Q: What does r2SCAN give for MgSc4HfN6 in C2/m?
A: The magnetic moment per formula unit is 0.00 μB.

Task: estimate the r²SCAN+rVV10 result for MnTh2N2 in I4/mmm.
Answer: magnetic moment per formula unit 0.00 μB

Q: What does r²SCAN+rVV10 give for TlAu(SeO4)2 in C2/m?
A: The magnetic moment per formula unit is 0.00 μB.

Q: What does r2SCAN give for CsTlP2S6 in Imm2?
A: The magnetic moment per formula unit is 0.00 μB.

Task: estimate the r2SCAN result for FeNi in P4/nmm.
Answer: magnetic moment per formula unit 3.4 μB

Task: estimate the r2SCAN result for cubic spinel ZnV2O4 (remark: the magnetic order is undecided).
Answer: magnetic moment per formula unit 0.00 μB

Task: estimate the rVV10 result for PtCoNi2B2 in Fmm2 (remark: another spin order may be lower).
Answer: magnetic moment per formula unit 0.96 μB

Q: What does r2SCAN give for LBO (LiB3O5) in Pna21?
A: The magnetic moment per formula unit is 0.00 μB.